Simulation summary

Formula & Space group & Case & Theory & Result & experiment \\
\hline
dolomite-type MgSn(BO3)2 & - & - & DFT-HSE06 & computed Eg 5.9 eV & - \\
PbIF & P4/nmm & - & DD-r2SCANH with spin-orbit coupling & DD-r2SCANH minimum direct gap minus fundamental gap 0.00 eV & - \\
LiFeH2 & R-3m, #166 & - & DFT-r2SCAN & density ρ 3.53 g/cc; crystal binding energy relative to isolated atoms 2.50 eV/atom; density of states at the Fermi energy 0.02 per eV per atom & - \\
Ta2VNbC2 & P3m1, #156 & - & revPBE & volume per atom 13 Å^3/atom & - \\
BAl2AsSb2 & I-4m2, #119 & - & DFT-PBEsol & modulus of rigidity (Hill average) 40.05 GPa; E_Hill 101.3 GPa; c11 129.1 GPa; c12 31.26 GPa; c13 50.77 GPa; c33 121.8 GPa & - \\
K4Hf3Se14 & C2/c, #15 & - & r2SCAN+rVV10 & bulk modulus B0 22 GPa & - \\
Ba3Ir(CN)3 & P63/m & - & DFT-r2SCAN & E_form -0.8 eV/atom & - \\
NiGa2Se2 & R3m, #160 & - & DFT-HSE06 & computed Eg 0.0 eV & - \\
Zn2HgSeTe2 & I-4m2, #119 & - & Stillinger-Weber (force field) & lowest zone-center optical phonon frequency (negative if imaginary) 58.97 cm-1 & - \\
RbBaAlF6 & P63mc & - & r2SCAN+rVV10 & net magnetization 0.0 Bohr magnetons per atom & - \\
ordered Sc0.5Al0.5N & R-3m, #166 & - & DFT (LDA) & computed smallest direct gap 1.431 eV & - \\
KHg2Tl2 & I4/mmm & - & DFT-PBEsol & logarithmic average phonon frequency ω_log with spin-orbit coupling 2.8 meV; London penetration depth λL in the clean limit, including SOC 69 nm; ξ_clean (incl. spin-orbit coupling) 99 nm; spread of SC gap Δ(k) over the FS (w/ SOC) 39 %; product λ⟨ω²⟩ of EPC constant and mean square phonon frequency (SOC included) 26 meV² & - \\
1T-HfS2 & - & 2D form, 2L & PET-OMAD-S+D3(BJ) (machine-learned potential) & energy of cleavage 0.7 J/m2 & - \\
Ni3I2O12 & P-3, #147 & - & DFT-r2SCAN & E_form -0.5 eV/atom & - \\
perovskite KMgF3 & - & - & HSE06@PBE & computed smallest direct gap 9.810 eV & - \\
Pd6SnTe2 & I4mm, #107 & - & DFT-r2SCAN & E_form -0.4 eV/atom & - \\
V2OBr2 & I4/mmm, #139 & - & r2SCAN+U & density ρ 4.31 g/cc; decomposition energy (negative if stable) 189 meV atom⁻¹ & - \\
SrHfAs2 & R-3m, #166 & - & DFT-r2SCAN & E_form -1.3 eV/atom & - \\
YSbO4 & P2/c & - & a calculation of effective masses (r2SCAN on HSE06's structure, without spin-orbit coupling) & minimum eigenvalue of the hole effective-mass tensor 2.29 m₀; highest hole effective mass in any crystal direction 5.48 m₀; vertical energy spacing from the valence band edge to the next band below 0.11 eV; minimum CB to CB+1 separation ΔE_min around the CBM 1.97 eV; minimum splitting between the top two valence bands near the VBM 0.00 eV; energy of the lowest opposite-spin conduction state above the conduction band minimum 0.00 eV & - \\
Tl2Hg3SeS3 & Cc, #9 & - & DD-RSH-CAM with spin-orbit coupling & computed DD-RSH-CAM minimum direct gap minus fundamental gap 0.05 eV & - \\
Mg4Ag3PdSb4 & P-43m, #215 & - & DFT-PBEsol & transverse sound velocity vt of the polycrystalline aggregate 2.114 km/s; θD from elastic constants 251.8 K & - \\
Fe2O3 & P1, #1 & - & r2SCAN+U & saturation magnetization 0.00 T; ferromagnetic stabilization energy relative to the lowest competing magnetic order -211.5 meV per magnetic atom & Fe2O3 (maghemite (γ)): saturation magnetisation 0.528 T \\
Cs2SrPb & Fm-3m, #225 & - & r2SCAN+rVV10 & volume per atom 50 Å^3/atom & - \\
Fe2PCl & P4mm, #99 & 2D form, layer count 1 & rev-vdW-DF2 & energy of cleavage 0.4 J/m2 & - \\